Computed values

With r2SCAN meta-GGA, we obtain for YSc<sub>2</sub>Cu<sub>3</sub> (P4/mmm) a N_4d(E<sub>F</sub>) of Y in states/(eV·Y atom) of 0.73, a N_3d(E<sub>F</sub>) of Sc in states/(eV·Sc atom) of 0.77 and a N_3d(E<sub>F</sub>) of Cu in states/(eV·Cu atom) of 0.099. With r2SCAN meta-GGA, we obtain for PdPtAl3 (P3m1) a N_4d(E<sub>F</sub>) of Pd in states/(eV·Pd atom) of 0.084, a N_5d(E<sub>F</sub>) of Pt in states/(eV·Pt atom) of 0.099 and a N_3p(E<sub>F</sub>) of Al in states/(eV·Al atom) of 0.17. Calculations on La<sub>6</sub>IrPt<sub>2</sub>N (P2<sub>1</sub>/c) with r2SCAN meta-GGA yield a N_5d(E<sub>F</sub>) of La in states/(eV·La atom) of 0.96, a N_4f(E<sub>F</sub>) of La in states/(eV·La atom) of 0.091, a N_5d(E<sub>F</sub>) of Ir in states/(eV·Ir atom) of 0.17, a N_5d(E<sub>F</sub>) of Pt in states/(eV·Pt atom) of 0.14 and a N_2p(E<sub>F</sub>) of N in states/(eV·N atom) of 0.10. With r²SCAN+rVV10, we obtain for BaMgPd (Cmcm) a N_5d(E<sub>F</sub>) of Ba in states/(eV·Ba atom) of 0.95 and a N_4d(E<sub>F</sub>) of Pd in states/(eV·Pd atom) of 0.10.